Simulation summary

CdK₂S₈Zr₃ (R3m) / r²SCAN+rVV10 / main component Vzz of the EFG tensor at Cd: 1.71 ×10²¹ V/m² / EFG asymmetry (Cd): 0.00 / main component Vzz of the EFG tensor at Zr: 2.68 ×10²¹ V/m² / EFG asymmetry (Zr): 0.68 / magnitude of CQ(Zr): 11.4 MHz / highest NQR transition frequency for Zr: 3.18 MHz
Au₇Cu₂In₂ (Immm), -1.5% isotropic strain within the (001) plane / GGA-PBEsol / density of states within about 0.4 eV of the Fermi energy: 0.306 states/eV per atom / strain energy: 4.080 meV/atom / direction-averaged in-plane stress σip (positive for tension): -2.327 GPa
alpha-Al₂O₃, substitutional C on the Al site paired with an O interstitial / HSE (remark: C_Al–O_i(-7) is lower with its parts further apart; the host may rearrange around C_Al–O_i(-7); some electrons of C_Al–O_i(-7) may be the host's own; C_Al–O_i(-7) may not be converged) / metastable (6-/7-) transition level above the valence band: 7.32 eV / metastable (6-/7-) transition level below the conduction band: 0.79 eV
Ag₂NbS₄V (P6̄m2) / r²SCAN / elastic shear modulus: 33.5 GPa / Young's modulus E: 88.7 GPa / Poisson ratio (ν): 0.32 / mass density: 5.49 g/cm3 / bulk modulus −V(∂P/∂V): 77.1 GPa / universal anisotropic index: 5.6
tetragonal CdSiAs₂(101) deposited on hexagonal InGaO₃(112̄0) / r²SCAN+rVV10 with HSE06 band edges / Ev(CdSiAs₂) - Ev(InGaO₃): 2.90 eV / Ec(CdSiAs₂) - Ec(InGaO₃): 1.05 eV
AuSn₃Y₂ (Fmmm) / r²SCAN / L*: 81 / a*: 2 / CIE b*: 5 / chroma C*: 6
AlFe₃Y₂ (R3̄m) / r²SCAN / formation energy from the elements: -0.12 eV atom⁻¹
Eu₂MoO₆V (P1̄) / r²SCAN+U / plasma frequency ωp: 0.37 eV / vF,rms: 0.23 ×10⁵ m/s / resistivity–mean free path product (ρλ): 94.5 ×10⁻¹⁶ Ω m² / minimum plasma frequency: 0.15 eV / largest principal value of ωp: 0.57 eV / ρλ product along the best axis: 44.7 ×10⁻¹⁶ Ω m²
NbCuSi (P4/nmm) / r²SCAN / L*: 76 / a*: 2 / CIE b*: 1 / chroma C*: 2
As₂S₂Se (P2₁/c) / r²SCAN + SOC (remark: The undoped crystal's own electrons and holes change the coefficient by 10 μV/K or more up to 10¹⁸ per cm³ at 900 K, and the second set's often at heavier doping and lower temperature too. Those values hang on the gap, and on giving electrons and holes the same relaxation time. r2SCAN usually makes a gap too narrow. HSE06 gives these bands a gap of 1.80 eV) / 600 K thermoelectric power (TEP) without doping: -321 uV/K / 900 K thermoelectric power (TEP) without doping: -291 uV/K
Ga₂HgS₂Se₂ (C2) / vdW-DF3-opt2 / B0: 40 GPa
InSiTe (R3̄m), holes in the valence band / HSE06 + SOC / S at carrier concentration 1e+18 cm⁻³ and T = 300 K: 372 uV/K / S at carrier concentration 1e+19 cm⁻³ and T = 300 K: 187 uV/K / S at carrier concentration 1e+20 cm⁻³ and T = 300 K: 60 uV/K
Al₆Cd₄O₁₂Se (I4̄3m) / r²SCAN / E(VB) − E(VB−1): 0.00 eV
Br₆CaLi₂Sr (R3) / r²SCAN + SOC / hole-band spin splitting: 0.00 meV / magnitude of the conduction-band spin splitting: 0.00 meV
Ti3CrIr2 (Cmmm) / r²SCAN / main component Vzz of the EFG tensor at Cr: -5.20 ×10²¹ V/m² / EFG asymmetry (Cr): 0.05 / magnitude of CQ(Cr): 18.9 MHz / highest NQR transition frequency for Cr: 9.44 MHz
Zn₅Zr₃ (Amm2) / r²SCAN / L*: 78 / a*: 2 / CIE b*: 2 / chroma C*: 3
As₂Te₅ (C2/m) / HSE / calculated band gap: 0.00 eV
ordered GeSe₀.₂₅Te₀.₇₅ (Cm), -1.2% isotropic strain within the (001) plane / SG4 / strain energy: 1.971 meV/atom / direction-averaged in-plane stress σip (positive for tension): -1.011 GPa
MgO, substitutional B on the Mg site paired with substitutional N on the O site / HSE (remark: some electrons of B_Mg(-2) may be the host's own) / binding energy (n-type limit, EF = Ec, positive if bound): 1.52 eV
ErGeRh (Pnma) / r²SCAN / ε″ (interband, 0.5 eV): 38 / ε″ (interband, 0.75 eV): 34 / ε″ (interband, 1 eV): 29 / ε″ (interband, 1.25 eV): 24 / ε″ (interband, 1.5 eV): 19 / ε″ (interband, 2 eV): 13
MnTa₅ (C2/m) / r²SCAN / 5d-projected local density of states at the Fermi level per eV per tantalum atom: 0.80 / 3d-projected local density of states at the Fermi level per eV per manganese atom: 0.66
Cs5Ge3 (P-4b2), (110) surface / r²SCAN (remark: perhaps lowered by a distortion) / specific surface energy: 0.14 J/m2
cubic NiAl(110)/hexagonal InGaO₃(112̄0) junction / r²SCAN+rVV10 / shortest interfacial contact distance: 1.79 Å / interfacial dipole: 1.08 eV
CdTe, substitutional W on the Cd site / r²SCAN+rVV10 with HSE06 band edges / emission linewidth at 300 K for electron capture by the +2 charge state: 0.25 eV
S₄SrY₂ (Cmcm), electron carriers / r²SCAN + SOC / max. power factor/τ (T = 300 K): 4.2 ×10¹⁰ W/(m K² s) / max. power factor/τ (T = 600 K): 12 ×10¹⁰ W/(m K² s) / max. power factor/τ (T = 900 K): 21 ×10¹⁰ W/(m K² s)
GaPt₆V (P4/mmm) / r²SCAN / B0: 246 GPa
orthorhombic ScGe₂(010)/orthorhombic NiSi(001) junction / r²SCAN+rVV10 / work per unit area to separate the interface into two free surfaces: 2.52 J/m2 / shortest interfacial contact distance: 2.31 Å / contact potential difference (CPD): 0.538 eV
K4IrCuSn9 (I4mm) / r²SCAN+rVV10 / mean specific surface energy of the Wulff polyhedron: 0.19 J/m2 / flatness of the equilibrium crystal habit: 1
cubic In₂O₃(100)/rhombohedral MgPdF₆(011̄2) junction / r²SCAN+rVV10 / shortest interfacial contact distance: 1.94 Å
CuSe₄TlY₂ (Cmcm) / r²SCAN+rVV10 / energy above the hull (EAH): 0.0 meV/atom / atomization energy per atom: 4.78 eV atom⁻¹ / mass density: 6.25 g/cm3 / spin-orbit-corrected formation energy per atom: -1.512 eV atom⁻¹
As₂BaMgSr (Cmc2₁) / PET-OMAD-S+D3(BJ) (machine-learned potential) / formation energy from the elements: -1.10 eV atom⁻¹
KLiTlCl3 (P21/m) / r²SCAN+rVV10 shifted to the HSE06 gap / E_onset (direct absorption, α = 1/μm): 5.07 eV / calculated onset–gap separation (E_onset − E_gap): 0.30 eV / E_onset (direct absorption, α = 10/μm): 5.16 eV / coefficient of direct absorption for 589 nm light: 0.00 per μm / limiting efficiency of a 0.5-micrometre-thick solar cell based on the direct absorption spectrum: 0.0 %